Calculations on RbBeScTe3 (Cmcm) with r2SCAN+rVV10 yield a V_zz(Rb) of 1.52 ×10²¹ V/m², an asymmetry parameter of the electric field gradient at Rb of 0.96, a magnitude of e²qQ/h at the Rb site of 4.92 MHz, a highest zero-field quadrupole resonance frequency of the Rb nuclei of 2.81 MHz, a V_zz(Be) of -0.183 ×10²¹ V/m² and an asymmetry parameter of the electric field gradient at Be of 0.98. Calculations on Na2LiTl2Br5 (C2/m) with DFT-r2SCAN yield a one-third of the trace of the high-frequency dielectric tensor of 3.546 and a n_avg (long-wavelength limit, mean over directions) of 1.883.